DFT results

| Formula | Symmetry | System | Method | Remark | Mean lengths of the given structures bonds (Pb–S) [Å] | Mean lengths of the given structures bonds (Mn–S) [Å] |
|---|---|---|---|---|---|---|
| Pb0.5Mn0.5S | Fm-3m | random solid solution | r2SCAN+rVV10 | The cell didn't keep the structure that is given, since its atoms lie 0.36 Å (rms) from their sites, so its values are those of a distorted form | 2.95 | 2.73 |